Simulation summary

## BiO2 in C2/c
G₀W₀@r2SCAN (with r2SCAN's spin-orbit coupling added) results
theoretical least direct gap by G0W0 with spin-orbit coupling: 2.62 eV
theoretical excess of the least direct gap over the band gap by G0W0 with spin-orbit coupling: 0.10 eV

## Cs2Te3 in #36
G₀W₀@r2SCAN (with r2SCAN's spin-orbit coupling added) results
theoretical least direct gap by G0W0 with spin-orbit coupling: 1.36 eV
theoretical excess of the least direct gap over the band gap by G0W0 with spin-orbit coupling: 0.00 eV